Simulation summary

Formula; Space group; Functional; Atomisation energy per atom [eV atom⁻¹]
sodalite-type Ca4Al6WO16; I-43m; r²SCAN+rVV10; 6.35